| crystal | symmetry | system | expt. | theory | remark | static permittivity |
|---|---|---|---|---|---|---|
| CaLa2Ta2N6 | I4/mmm | - | - | r2SCAN meta-GGA | - | 73.1 |
| ScNbO4 | I41/a | - | - | r2SCAN meta-GGA | - | 32.7 |
| CaZrSi2O7 | C2 | - | - | r2SCAN meta-GGA | - | 11.1 |
| barium dysprosium nickel oxide BaDy2NiO5 | Immm | - | - | r2SCAN+U and HSE06 | - | 21.4 |
| Zn2MoO4(TeO3) | P21 | - | - | r2SCAN meta-GGA | - | 10.3 |
| Ca4Po3Te | Pm-3m | +3.6% biaxial strain in the (001) plane | - | r2SCAN+D3(BJ)-ATM | - | 14.4 |
| KTlO | C2/m | -3.6% uniaxial strain along [010] | - | DFT (PBEsol) | - | 10.1 |
| ZnSc2O4 | Fd-3m | - | - | r2SCAN meta-GGA | - | 15.5 |
| chalcopyrite copper gallium telluride | I-42d | - | - | HSE06+D3 | - | 11.0 |
| β-aluminum titanate | - | +1% uniaxial strain along [001] | - | DFT (PBEsol) | - | 15.4 |
| cesium rubidium gold phosphide CsRbAuP | P21/m | - | - | DFT (PBEsol) | doubtful | 14.3 |
| Ga4GeSb2Se | I-42m | - | - | r2SCAN and r2SCAN+rVV10 | - | 17.2 |
| lithium barium selenide Li2BaSe2 | I4/mmm | - | - | DFT (PBEsol) | - | 17.3 |
| barium erbium zinc oxide BaEr2ZnO5 | Pnma | - | static permittivity = 16.3 (ceramic, at 9.9 GHz) | HSEsol | - | 17.7 |
| thorium silicate | P21/c | - | - | r2SCAN meta-GGA | - | 17.5 |
| calcium iron nitride Ca3Fe2N4 | Imm2 | - | - | r2SCAN and HSE06 | - | 13.1 |
| Cs5K3S2Se2 | Cm | -2.4% uniaxial strain along [100] | - | DFT (PBEsol) | - | 7.1 |
| C4H4Li2O6 | C2221 | - | - | r2SCAN and r2SCAN+rVV10 | - | 3.8 |
| In2S2Te | I41md | - | - | r2SCAN meta-GGA | - | 8.1 |
| Na2BeGeSe3S | P1 | -0.75% biaxial strain in the (001) plane | - | DFT (PBEsol) | - | 10.5 |
| magnesium zirconium sulfide Mg2ZrS4 | C2/m | - | - | DFT (PBEsol) | doubtful | 24.8 |
| copper(II) triflate | P-1 | - | - | r2SCAN+rVV10 and HSE06 | - | 3.6 |
| niobium vanadium oxide NbVO4 | P2/c | - | - | r2SCAN+U and HSE06 | - | 25.7 |
| cadmium mercury oxide CdHgO2 | P63/mmc | - | - | r2SCAN meta-GGA | doubtful | 8.4 |
| quartz-type germanium dioxide | - | +4.5% shear strain between [1-100] and [11-20] | unstrained GeO2 (phase not stated): static permittivity = 7.44 (in the basal plane, 298 K, infrared) | DFT (PBEsol) | - | 6.4 |
| aluminum niobate | F-43m | - | AlNbO4 (C2/m): static permittivity = 12 (ceramic, at microwave frequency) | r2SCAN+D3(BJ)-ATM | - | 3.8 |
| NaLiSrSiO4 | I-4 | - | - | r2SCAN meta-GGA | - | 9.4 |
| In2O3 | C2/m | - | - | r2SCAN meta-GGA | - | 21.3 |
| MgInAlSe2S2 | C2 | - | - | DFT (PBEsol) | - | 8.7 |
| copper zinc titanium sulfide Cu2ZnTiS4 | I-42m | - | - | r2SCAN meta-GGA | - | 13.2 |
| PdPtTeO6 | P-31c | - | - | r2SCAN and HSE06 | - | 9.9 |
| cadmium zinc phosphide CdZnP4 | P41 | - | - | HSEsol | - | 9.6 |